Calculated properties

Calculations on VSn3O8 [Immm] with GGA-PBEsol (remark: doubtful: the cell and its end members may not have kept one structure) yield a mixing enthalpy with respect to P42/mnm SnO2 and P42/mnm VO2 of 46.15 meV per atom.